DFT results

Rb2ZnO2 (space group Ibam) was studied in r2SCANh, where its unit cell volume (20 atoms) equals 373.7 Å³ and its volume per atom equals 18.69 Å³.
Pa<sub>2</sub>Co<sub>4</sub>GaP<sub>3</sub> (space group P-4m2) was studied in r²SCAN, where its unit-cell volume equals 141.3 Å³ and its number of atoms in the cell equals 10.
Ca<sub>2</sub>Bi<sub>2</sub>(PO<sub>4</sub>)<sub>3</sub>Cl (space group P1) was studied in r2SCAN+rVV10, where its unit cell volume (Z = 1) equals 284.8 Å³ and its volume per atom equals 14.24 Å³.
Within r²SCAN, Ba<sub>5</sub>NiO<sub>2</sub> (space group P-3m1) is found to have a volume of the conventional unit cell (24 atoms) of 819.1 Å³.
CuZn6 (space group Fm-3m) was studied in r²SCAN, where its cell volume V equals 411.4 Å³ and its number of formula units Z equals 4.
Na<sub>3</sub>AsS<sub>4</sub> (space group I-43m) was studied in LDA, where its unit cell volume equals 324.1 Å³ and its number of formula units Z equals 2.
TmPdCoGe<sub>2</sub> (space group P4/nmm) was studied in GGA-PBE, where its unit cell volume (10 atoms) equals 170.8 Å³ and its volume per atom equals 17.08 Å³.
Within SCAN, GaP is found to have a conventional cell volume of 162.8 Å³ and a number of formula units Z of 4.
FrTi<sub>2</sub>F<sub>6</sub> (space group C2/c) was studied in r2SCAN+U, where its conventional cell volume (36 atoms) equals 616.0 Å³.
Within GGA-PBE, AgPO3 (space group I41) is found to have a unit cell volume of 1127 Å³ and a number of atoms in the cell of 40.
HgZn2O3 (space group Cc) was studied in r2SCAN+rVV10, where its unit-cell volume (Z = 24) equals 1889 Å³.
Within r2SCANh, Li5Nb5WO18 (space group P3) is found to have a unit-cell volume (Z = 1) of 314.1 Å³ and a volume per atom of 10.83 Å³.
TaFeB<sub>2</sub> (space group Pnma) was studied in GGA-PBEsol, where its conventional cell volume (16 atoms) equals 151.0 Å³.
ThNa2F6 (space group P-31m) was studied in GGA-PBEsol, where its volume of the unit cell (Z = 1) equals 141.7 Å³.
KSrMnCl6 (space group C2/c) was studied in r2SCAN+U+rVV10, where its unit-cell volume equals 1048 Å³ and its number of atoms in the cell equals 36.
Within r²SCAN, BaYGa (space group P4/nmm) is found to have a unit cell volume of 208.2 Å³ and a number of atoms in the cell of 6.
La<sub>4</sub>RuZn<sub>3</sub> (space group Pmm2) was studied in SevenNet-l3i5 (machine-learned potential), where its unit cell volume equals 213.3 Å³ and its number of formula units Z equals 1.
NaLiNb<sub>2</sub>O<sub>6</sub> (space group R3) was studied in MACE-MPA-0 (machine-learned potential), where its conventional cell volume (hexagonal axes, 30 atoms) equals 359.7 Å³ and its volume per atom equals 11.99 Å³.
Within LAK, TaNbRe<sub>2</sub> (space group C2/m) is found to have a unit cell volume (8 atoms) of 133.3 Å³.
Within r²SCAN, Ba(BF<sub>4</sub>)<sub>2</sub> (space group C2/m) is found to have a unit cell volume (Z = 2) of 277.2 Å³.
Sc2RhB6 (space group Pbam) was studied in r²SCAN, where its cell volume V equals 343.4 Å³ and its number of formula units Z equals 4.
ZrHfSiGe (space group Pmm2) was studied in PET-OMat-S (machine-learned potential), where its cell volume equals 148.8 Å³, its number of formula units Z equals 2 and its volume per atom equals 18.60 Å³.
Within r²SCAN, HfTiW<sub>4</sub> (space group F-43m) is found to have a conventional cell volume of 423.1 Å³, a number of formula units Z of 4 and a volume per atom of 17.63 Å³.
HfSiO<sub>4</sub> (space group P6<sub>3</sub>mc) was studied in r²SCAN, where its volume of the conventional unit cell equals 274.2 Å³, its number of formula units Z equals 2 and its volume per atom equals 22.85 Å³.
Within PET-MAD-S 1.6 (machine-learned potential), beta-SnTe is found to have a volume of the conventional unit cell (Z = 4) of 260.5 Å³.
Within r2SCAN+rVV10, BeAlF<sub>5</sub> (space group C2/c) is found to have a volume of the unit cell (28 atoms) of 291.2 Å³.
AuI (space group F-43m) was studied in GGA-PBEsol, where its unit-cell volume equals 259.0 Å³ and its number of formula units Z equals 4.
Within r²SCAN, Co<sub>2</sub>AlO<sub>4</sub> (space group Imma) is found to have a volume of the conventional unit cell (28 atoms) of 262.6 Å³.
Os<sub>8</sub>Al (space group I4/mmm) was studied in PET-OMat-S (machine-learned potential), where its volume of the conventional unit cell (Z = 2) equals 263.9 Å³.
CoPdZrSi<sub>2</sub> (space group F222) was studied in r²SCAN, where its cell volume (60 atoms) equals 869.9 Å³.
Within PBE+D3(BJ), In<sub>2</sub>SeS (space group P-1) is found to have a volume of the conventional unit cell of 394.1 Å³, a number of atoms in the cell of 16 and a volume per atom of 24.63 Å³.
TiPt<sub>3</sub>S<sub>6</sub>Se<sub>2</sub> (space group P3m1) was studied in PBE+D3(BJ), where its unit-cell volume equals 222.0 Å³, its number of formula units Z equals 1 and its volume per atom equals 18.50 Å³.